Calculated properties

## CCTO (CaCu3Ti4O12)
DFT-r2SCAN results
net moment per formula unit: 0.00 μB

## Sr4O3 [P4mm, tetragonal]
DFT-r2SCAN results
remark: the magnetic order is undecided
net magnetic moment: 0.1 μB per formula unit

## Sm2RhZn [Fm-3m, cubic]
DFT-PBE results
remark: 4f moments left out
magnetic moment: 0.00 μB per formula unit

## Sc3Co3RuPd2In3 [Imm2, orthorhombic]
DFT-r2SCAN results
magnetic moment per formula unit: 0.00 μB